[GGA-PBE] anatase HfO2 [I4_1/amd, tetragonal]: unit cell volume (12 atoms) = 170.2 Å³
[r²SCAN] Cu5Si2S [P-1, triclinic]: volume of the unit cell (Z = 10) = 1146 Å³, volume per atom = 14.32 Å³
[r²SCAN] ScHfGe4 [Amm2, orthorhombic]: conventional cell volume (Z = 2) = 216.6 Å³
[GGA-PBEsol] PdPtLiZn [I4/mmm, tetragonal]: unit cell volume (16 atoms) = 210.2 Å³, volume per atom = 13.14 Å³
[PET-OMat-S (machine-learned potential)] GeSi3 [Cm]: cell volume V = 169.1 Å³, number of formula units Z = 2, volume per atom = 21.13 Å³
[r²SCAN] Ca2ZrSi4O12 [P21/m]: unit cell volume = 511.5 Å³, number of atoms in the cell = 38, volume per atom = 13.46 Å³
[TM] Ag3P11 [Cm, monoclinic]: volume of the conventional unit cell = 557.6 Å³, number of atoms in the cell = 28
[r²SCAN] K6Mo2O9 [Fm-3m]: cell volume V (Z = 4) = 1397 Å³
[SG4] BaCdSe2 [P6_3/mmc, hexagonal]: cell volume V = 221.5 Å³, number of atoms in the cell = 8, volume per atom = 27.69 Å³
[r²SCAN] KGdTe2 [R-3m, rhombohedral]: unit-cell volume (hexagonal axes, Z = 3) = 436.0 Å³
[GFN1-xTB (tight binding)] wurtzite AlAs [P6_3mc, hexagonal]: unit cell volume = 86.76 Å³, number of formula units Z = 2
[r²SCAN] TiTc3 [Fm-3m, cubic]: volume of the conventional unit cell (Z = 4) = 232.3 Å³, volume per atom = 14.52 Å³
[r²SCAN] Nb4Ni3PtSi8 [I-42m, tetragonal]: volume of the conventional unit cell (Z = 2) = 451.2 Å³
[PBE+D4] ZnGa2S4 [Ama2]: unit cell volume (28 atoms) = 573.8 Å³
[r²SCAN] Mg2Zn3S2Te3 [R3m, rhombohedral]: unit cell volume (hexagonal axes) = 792.6 Å³, number of formula units Z = 3, volume per atom = 26.42 Å³
[GFN1-xTB (tight binding)] WSeS [P-6m2, hexagonal]: unit cell volume (Z = 4) = 214.9 Å³, volume per atom = 17.91 Å³
[B1WC] CuScSe2 [I-42d, tetragonal]: unit-cell volume = 378.2 Å³, number of atoms in the cell = 16, volume per atom = 23.64 Å³
[PET-OMat-S (machine-learned potential)] VWO5 [I4mm, tetragonal]: unit cell volume (14 atoms) = 245.3 Å³
[r²SCAN] HfTaN2 [P-6m2]: unit cell volume = 44.20 Å³, number of formula units Z = 1
[GGA-PBEsol] MgCdZnSe3 [P1, triclinic]: volume of the conventional unit cell = 305.0 Å³, number of formula units Z = 2, volume per atom = 25.42 Å³
[r²SCAN] Y3SbO7 [Cmcm, orthorhombic]: unit cell volume (Z = 4) = 581.2 Å³
[r²SCAN] PaV26 [Im-3m, cubic]: conventional cell volume = 745.2 Å³, number of formula units Z = 2
[PET-OMat-S (machine-learned potential)] HfTi7Si7Ge [Pm, monoclinic]: conventional cell volume = 246.4 Å³, number of formula units Z = 1
[HISS+SOC] Pt2Ni2AgIrAl6 [I4mm, tetragonal]: cell volume V = 323.2 Å³, number of atoms in the cell = 24